Calculated properties

crystal; symmetry; theory; result
CaLa; P4/nmm; mBEEF; "unit-cell volume 161.6 Å³; number of atoms in the cell 4"
CsSiS₃; P1̄, triclinic; PET-OMat-S (machine-learned potential); unit-cell volume (10 atoms) 293.3 Å³
MgAl₂TiO₆; P3̄m1, trigonal; r2SCAN meta-GGA; "unit-cell volume 108.2 Å³; number of atoms in the cell 10; volume per atom 10.82 Å³"
vysotskite (PdS); P4₂/m, tetragonal; OFR2; "unit-cell volume (Z = 8) 274.2 Å³; volume per atom 17.14 Å³"
KRuH2Cl8; P-1; r²SCAN+rVV10; "unit-cell volume 269.0 Å³; number of atoms in the cell 12"
LiY2Al; Fm-3m; DFT (PBEsol); unit-cell volume (16 atoms) 376.8 Å³
C₈H₉N₅O₂S; P1̄, triclinic; r²SCAN+rVV10; "unit-cell volume 496.0 Å³; number of atoms in the cell 50"
Cs₃Sb₂Br₉; P3̄m1, trigonal; PBE+D3; "unit-cell volume 526.8 Å³; number of atoms in the cell 14"
EuFeGe₃; I4mm, tetragonal; N12; "unit-cell volume (10 atoms) 175.6 Å³; volume per atom 17.56 Å³"
Ag₂H₆As₂IBr; Pm, monoclinic; optB88-vdW; unit-cell volume (Z = 1) 226.9 Å³
YCr₂B₆; Immm, orthorhombic; DFT (PBEsol); "unit-cell volume (18 atoms) 161.3 Å³; volume per atom 8.960 Å³"
PrBi; P4/mmm, tetragonal; r²SCAN+rVV10; unit-cell volume (2 atoms) 61.88 Å³